Computed values

According to HSE06, F6 Hf1 Sr1 (space group P21/c) has an ε_inf of 2.06, a RI of 1.43, a birefringence of 0.022, a R (below Eg) of 0.032 and a high-frequency polarizability α∞ of 7.96 Å³ per formula unit.

At the r2SCAN+rVV10 level, C30H30Er2N2O16 (space group P-1) shows a bulk/shear modulus ratio of 2.34, a vl of 4.13 km s⁻¹, a shear wave velocity of 2.15 km s⁻¹, a mean acoustic wave velocity of 2.41 km s⁻¹, a Debye temperature (ΘD) of 337 K and a minimum lattice thermal conductivity of 1.0 W m-1 K-1.